[DFT-r2SCAN] SrCdGeSe4 (space group Ama2): conventional cell volume (28 atoms) = 794.9 Å³